Simulation summary

| Crystal | Space group | System | Theory | Remark | Ordering energy by a learned potential's cluster expansion, scaled to DFT [meV per atom] |
|---|---|---|---|---|---|
| Mg3In2N | P-3m1 | pair: In Mg | PET-MAD, in a cluster expansion on structures that the potential relaxed and DFT didn't | not scaled to DFT | 213 |